Calculations on CaS (calcium sulfide) (P6<sub>3</sub>/mmc) with DFT-r2SCAN yield a volume of the unit cell of 93.60 Å³ and a number of atoms in the cell of 4.
Calculations on TiGeSi2O8 (Immm) with DFT-PBEsol yield a unit-cell volume (Z = 2) of 212.9 Å³ and a volume per atom of 8.871 Å³.
With HSE06+D3(BJ), we obtain for Cd<sub>5</sub>HgS<sub>4</sub>Se<sub>2</sub> (C2) a volume of the conventional unit cell (24 atoms) of 522.9 Å³.
Calculations on Pt<sub>4</sub>Sn (Cmmm) with DFT-r2SCAN yield a cell volume V of 322.0 Å³ and a number of atoms in the cell of 20.
Calculations on Cs<sub>2</sub>Hg<sub>3</sub>S<sub>4</sub> (Ibam) with DFT-r2SCAN yield a cell volume (36 atoms) of 1090 Å³.
Calculations on Pd4InGa3 (R3) with DFT-r2SCAN yield a conventional cell volume (hexagonal axes) of 374.9 Å³ and a number of formula units Z of 3.
Calculations on BaMgF<sub>4</sub> (barium magnesium fluoride) (Cmc2<sub>1</sub>) with revPBE yield a unit-cell volume (24 atoms) of 382.8 Å³.
Calculations on As<sub>2</sub>BrO<sub>4</sub>Sm (P4/mmm) with DFT-r2SCAN yield a unit cell volume of 119.8 Å³, a number of formula units Z of 1 and a volume per atom of 14.97 Å³.